[DFT (LDA)] rock-salt ScAs (Fm-3m, no. 225): cell volume (Z = 4) = 154.5 Å³, volume per atom = 19.31 Å³
[MS2] hexagonal LuBe2N2Cl (P-6m2, no. 187): unit cell volume = 67.29 Å³, number of formula units Z = 1